Calculated properties

According to r2SCAN+rVV10, a film of PtAl(110) [P2$_1$3] on Ti$_3$Se$_4$(10$\bar{1}$0) [P6$_3$/m] has a smallest cross-interface atomic separation of 2.48 angstrom and a work function difference (PtAl minus Ti$_3$Se$_4$) of 1.09 eV.
At the G0W0+BSE level, C$_2$F$_4$S$_2$ in P2$_1$/c, #14 shows a binding energy of the lowest zero-momentum exciton of 2.646 eV, a lowest bright exciton energy of 4.976 eV and a refractive index at λ = 589 nm from the Bethe–Salpeter equation of 1.690.
At the r2SCAN shifted to the HSE06 gap level, BaNa$_2$Si$_4$ in Ima2, #46 shows a long-wavelength refractive index of 3.19, a high-frequency relative permittivity of 10.2, a refractive index at 589 nm of 4.25, an optical birefringence (λ → ∞) of 0.080, a double refraction for 589 nm light of 0.124 and a direct absorption onset at α = 1 μm⁻¹ of 1.88 eV.
At the r2SCAN+rVV10 level, ZrCa$_2$O$_3$ in P6$_3$/mmc, #194 shows a ΔE$_f$ of -3.11 eV/atom.
According to r2SCAN+rVV10, C$_{16}$H$_{28}$Cu$_4$I$_4$N$_4$O$_2$S$_2$ in P$\bar{1}$, #2 has a hole eff. mass (5° from a) of 3.0 m_e and an effective mass of holes at 9° to the b-axis of 37 m_e.
Experimentally, CrS (C2/c) has a Curie-Weiss temperature of -695 K. At the r2SCAN fit to orders level, CrS in C2/c (transition: Néel) shows a T_N^MF (total-energy mapping) of 673 K, a Weiss constant from a fit to ordered spin states of -411 K, a spin-wave bandwidth (total-energy mapping method) of 118 meV and a spin-wave velocity (total-energy mapping) of 31.0 km s⁻¹.
At the hybrid DFT (HSE06) level, Pt$_5$Co$_3$ in Pmm2, #25 (remark: doubtful: the cell isn't fully relaxed) shows a calculated band gap of 0.00 eV.
At the DFT (r2SCAN) level, Sc6PtAg5 in Immm shows an imaginary part of the interband dielectric function at 3 eV of 7.7 and an imaginary part of the interband dielectric function at 5 eV of 6.7.
At the r2SCAN+rVV10 level, BaRhSb2 in Cmcm shows a resistivity–mean free path product along the worst axis of 38.1 ×10⁻¹⁶ Ω m².
At the r2SCAN with HSE06 band edges level, the oxygen vacancy in BaGaBO$_3$F$_2$ in P6$_3$/m, #176 (remark: further charges may be stable) shows a (2+/0) defect level above the top of the valence band of 3.25 eV and a (2+/0) defect level below the bottom of the conduction band of 3.96 eV.
At the DFT (r2SCAN) level, AuPt$_2$Zr in I4/mmm, #139 shows a free-carrier plasma frequency of 4.69 eV, an rms band velocity at the Fermi level of 6.96 ×10⁵ m/s, a resistivity–mean free path product (ρλ) of 16.1 ×10⁻¹⁶ Ω m², a ħω_p,min of 4.29 eV, a max. plasma freq. of 5.41 eV and a ρ$_{0λ}$ along the best axis of 12.0 ×10⁻¹⁶ Ω m².
At the DFT (r2SCAN) level, Nb$_{10}$Ge$_6$N in P$\bar{3}$1m, #162 shows a CIE 1976 lightness of 79, an a* (CIELAB colour) of 1, a b* of 6 and a chroma in the CIE L*a*b* colour space of 6.